{"compound": "rhombohedral Ti6CN5", "space_group": "R32", "method": "PET-OMat-S (machine-learned potential)", "formation energy from the elements [eV atom⁻¹]": -1.25}
{"compound": "monoclinic AlCuLa", "space_group": "P21/c", "method": "DFT-r2SCAN", "formation energy from the elements [eV atom⁻¹]": -0.37}
{"compound": "orthorhombic GeS", "space_group": "Pnma", "method": "optB86b-vdW", "formation energy from the elements [eV atom⁻¹]": -0.34, "experiment": "formation enthalpy -17 kcal/mol, or -0.369 eV/atom (298 K)"}
{"compound": "hexagonal Al3Cu2PdZr3", "space_group": "P-62m", "method": "MS2", "formation energy from the elements [eV atom⁻¹]": -0.60}
{"compound": "hexagonal CrAs2", "space_group": "P63/mmc", "method": "MS2", "formation energy from the elements [eV atom⁻¹]": 0.05}
{"compound": "tetragonal PtFe2W", "space_group": "I-4m2", "method": "SevenNet-l3i5 (machine-learned potential)", "formation energy from the elements [eV atom⁻¹]": -0.13}
{"compound": "tetragonal Au4Zr", "space_group": "I4/m", "method": "DFT-r2SCAN", "formation energy from the elements [eV atom⁻¹]": -0.45}
{"compound": "monoclinic InSeS", "space_group": "P21/c", "method": "PBEsol+D3(BJ)", "formation energy from the elements [eV atom⁻¹]": -0.43}